crystal	symmetry	method	remark	total magnetic moment [μB/formula unit]
BeBaO₂	Fmmm	r2SCAN	-	0.00
MoV₃NbHf	R3m	r2SCAN	-	0.00
MnCoTeO₆	P4̄2₁m	r2SCAN+U	the magnetic order is undecided	3.00
Au₂Ti	I4/mmm	r2SCAN+D3(BJ)-ATM	other calculations of this phase find no net moment	0.54